First-principles data

Na3CrF6 in P-31c by r2SCAN+U (remark: the magnetic order is undecided) -> total magnetic moment 3.0 μB/formula unit
monoclinic Ti4Nb2C3Cl6 in No. 12 by r2SCAN+D4 -> magnetic moment 0.00 μB/formula unit
cubic WRu in No. 221 by PBEsol+SOC (remark: doubtful; another spin order may be lower) -> net magnetic moment 0.66 μB per formula unit
orthorhombic CoPb2 in No. 70 by PBEsol -> magnetic moment 0.29 μB/formula unit